Calculations on Ga5Ir2Y (space group #71) with r2SCAN meta-GGA yield a 4p-projected electron count per Ga site in the occupied bands of 2.1 and a centre of gravity of the occupied Ga 4p states with respect to the Fermi energy of -4.07 eV.

With r2SCAN meta-GGA, we obtain for Zn2CaN2 (space group #164) an average Bader charge of Ca of 1.45 e, an average Bader charge of Zn of 0.93 e and an average Bader charge of N of -1.66 e.